Simulation summary

Within r2SCAN, the (100) facet of BiMnSnO$_6$ (P4$_2$nm) (terminated by O over 2 O, BiMnSn, 2 O, O, O and 2 O, from the bulk band edges) is found to have a conduction band minimum below the vacuum level of 6.22 eV.

Within HSE06, the (100) facet of Ni$_2$Sc$_2$O$_7$ (Fd-3m) (terminated by half a layer of Ni$_2$Sc$_2$ over O, from the bulk band edges) is found to have a conduction band minimum below the vacuum level of 5.87 eV.

The (110) facet of Zr$_2$N$_2$O (C2/m) (11.7 Å slab) was studied in r2SCAN+D3(BJ)-ATM, where its conduction band minimum below the vacuum level equals 3.10 eV.

Within BEEF-vdW, the (100) facet of FrCdP (P4/nmm) (9.0 Å slab) is found to have a conduction band minimum below the vacuum level of 3.01 eV.

The (100) facet of U$_3$O$_8$ (Cmmm) (3.5 Å slab) was studied in r2SCAN (remark: doubtful: the cell isn't fully relaxed), where its conduction band minimum below the vacuum level equals 4.71 eV.

The (100) facet of La$_3$BO$_3$N$_2$ (Pnma) (terminated by O over O and O, from the bulk band edges) was studied in HSE06, where its conduction band minimum below the vacuum level equals 2.84 eV.

Within HISS, the (11-20) facet of Al$_4$PAs$_3$ (P3m1) (7.9 Å slab) is found to have a conduction band minimum below the vacuum level of 3.63 eV.

Within GAM, the (001) facet of SiGe (P4$_1$22) (6.9 Å thick hydrogen-passivated film) is found to have a conduction band minimum below the vacuum level of 3.25 eV.

Within HSE06, the (110) facet of In$_2$Te$_2$S (Imm2) (terminated by Te over In, from the bulk band edges) is found to have a conduction band minimum below the vacuum level of 4.40 eV.

The (001) facet of Sr$_2$BN$_2$F (Pnma) (terminated by Sr over N, from the bulk band edges) was studied in r2SCAN, where its conduction band minimum below the vacuum level equals 1.36 eV.

The (110) facet of HfTi$_2$Pt$_4$Sb$_4$ (I-42m) (terminated by HfPt$_2$Sb$_2$ over Pt, from the bulk band edges) was studied in HSE06, where its conduction band minimum below the vacuum level equals 3.50 eV.

Within rVV10, a sheet of SiP (two layers, parallel, P over P) is found to have a conduction band minimum below the vacuum level of 4.57 eV.